{"compound": "ScZrCoNi", "space_group": "#216", "method": "r2SCAN", "d(log moment)/d(log volume)": 1.77, "bulk modulus of elasticity [GPa]": 121}
{"compound": "Ba8Ag2As", "space_group": "#8", "method": "r2SCAN", "d(log moment)/d(log volume)": 0.47, "bulk modulus of elasticity [GPa]": 9.5}